## Rh₄NiAgZn₆ (#139)
r2SCAN results
cell volume V: 322.0 Å³
number of formula units Z: 2

## YAgOTe (#166)
PBEsol results
volume of the unit cell (hexagonal axes): 484.4 Å³
number of formula units Z: 6

## InAlP2 (Pmmn)
r2SCAN results
unit-cell volume: 147.8 Å³
number of formula units Z: 2

## NbVRuC (#187)
HSE06 results
unit cell volume (8 atoms): 98.57 Å³

## Fe₂Co₃Pd₄ (#12)
EAM (force field) results
unit-cell volume: 234.7 Å³
number of formula units Z: 2

## WRu₂Ir (#63)
HSE06 results
unit-cell volume (Z = 4): 223.0 Å³
volume per atom: 13.94 Å³

## TaNbO₅ (#6)
r2SCAN results
cell volume V: 96.86 Å³
number of atoms in the cell: 7

## Cs2PtTe2 (C2/m)
HSE06 results
volume of the conventional unit cell: 388.2 Å³
number of atoms in the cell: 10
volume per atom: 38.82 Å³

## NaBiS₂ (#141)
r²SCAN+rVV10 results
cell volume (Z = 4): 368.0 Å³

## GaAl₂As₃ (#156)
GFN1-xTB (tight binding) results
unit cell volume (Z = 1): 134.6 Å³
volume per atom: 22.44 Å³

## LiAg3O2 (Ibam)
MACE-MPA-0 (machine-learned potential) results
cell volume (Z = 4): 350.5 Å³

## CaPb (#123)
PET-OMat-S (machine-learned potential) results
unit-cell volume: 60.37 Å³
number of formula units Z: 1

## WNi₂Si₃ (#26)
PBE results
unit cell volume (12 atoms): 156.7 Å³
volume per atom: 13.06 Å³

## Ag₃GaSiO₅ (#1)
r2SCAN results
cell volume: 145.5 Å³
number of formula units Z: 1
volume per atom: 14.55 Å³

## ScMnFeCo3 (R3m)
r2SCAN results
unit cell volume (hexagonal axes, Z = 3): 237.3 Å³
volume per atom: 13.18 Å³

## tetragonal LaC₂
PBE results
unit cell volume: 102.7 Å³
number of formula units Z: 2
volume per atom: 17.11 Å³